Crystal & Symmetry & Method & Remark & Result \\
\hline
monoclinic OsRe₂V₅ThLu₇B₃₂ & Pm & r²SCAN & - & total magnetic moment per formula unit 0.01 μB \\
orthorhombic Rh₅Sc & Cmmm & r2SCAN+rVV10 & - & total spin moment 0.00 μB per formula unit \\
rhombohedral AlCo₄Fe₃ & R-3m & r²SCAN & - & magnetic moment 14.99 μB/formula unit \\
orthorhombic Ac₂CeLiS₅ & Cmc2₁ & r²SCAN & - & magnetic moment per formula unit 0.00 μB \\
tetragonal V₃Y₂K₂O₁₀ & I4/mmm & PBE+U & another spin order may be lower & net moment per formula unit 2.99 μB \\
Eu2Os5GaSi8 & I4/mmm & PBE+U & another spin order may be lower & magnetic moment 14.03 μB per formula unit \\
monoclinic Ni₂Fe₅ & C2/m & r²SCAN & - & magnetic moment 15.50 μB per formula unit \\
trigonal AlCo₂ & P-3m1 & vdW-DF & - & magnetic moment 2.11 μB per formula unit \\
monoclinic Sn₂TiCd₉Na₆O₁₈ & C2 & r²SCAN & - & magnetic moment 0.00 μB/formula unit \\
monoclinic CrLiGe₂O₆ & C2/c & HSE06 & - & magnetic moment 3.0 μB per formula unit \\
hexagonal Ti₃C & P6₃/mcm & r²SCAN & - & magnetic moment 0.00 μB/formula unit \\
hexagonal BeAuSc & P-62m & r²SCAN & - & magnetic moment 0.00 μB/formula unit \\
triclinic BeY₆I₁₂ & P-1 & r²SCAN & - & net magnetic moment 0.00 μB per formula unit \\
orthorhombic Ga₂Rh₃Y & Imma & r²SCAN & - & net moment per formula unit 0.00 μB \\
TaBeB & Pnma & r²SCAN & - & net magnetic moment 0.00 μB/formula unit \\
cubic PbCs₂GeBr₆ & Fm-3m & r2SCAN+rVV10 & - & total magnetic moment 0.00 μB per formula unit \\
tetragonal TlLiSe₂ & I-42d & r²SCAN & - & total spin moment 0.00 μB/formula unit \\
BaMg4SnAs2 & R-3m & vdW-DF-cx & - & total magnetic moment 0.00 μB/formula unit \\
tetragonal PtFe₇ & P4/mmm & OFR2 & another spin order may be lower & magnetic moment 18.84 μB/formula unit \\
tetragonal ZnIr₂B₂ & I4/mmm & revTPSS & - & magnetic moment per formula unit 0.00 μB \\
orthorhombic Ta₃O₇F & Cmmm & r²SCAN & - & total spin moment per formula unit 0.00 μB \\
orthorhombic IrCoMo & Imma & GGA-PBEsol & another spin order may be lower & net moment per formula unit 1.07 μB \\
hexagonal TlK & P-6 & r²SCAN & the magnetic order is undecided & total spin moment 0.15 μB/formula unit \\
CdIn2S4 & I-4 & HSE06+D3 & - & magnetic moment 0.00 μB per formula unit \\
orthorhombic NH₆F₃ & Imm2 & r²SCAN & - & magnetic moment 0.00 μB/formula unit \\
tetragonal Al₂Ir₂Mn₂TaHf & P-4m2 & r²SCAN & - & magnetic moment 0.00 μB per formula unit \\
alabandite (manganese(II) sulfide) & - & WC & not the ground state & net magnetic moment 4.4 μB per formula unit \\
trigonal Zr₁₉LuSb₁₂N₃Br & P312 & r²SCAN & - & total spin moment 0.00 μB per formula unit \\
NaTlI4 & F222 & GGA-PBE & - & total spin moment 0.00 μB/formula unit \\
rhombohedral InTi₂N & R-3m & r²SCAN & - & magnetic moment per formula unit 0.00 μB \\
tetragonal silver tetrafluoroaurate & P4/mcc & HSE06 & - & total magnetic moment 0.00 μB per formula unit \\
RbCrF3 & C2/m & r²SCAN & another spin order may be lower & magnetic moment per formula unit 4.0 μB \\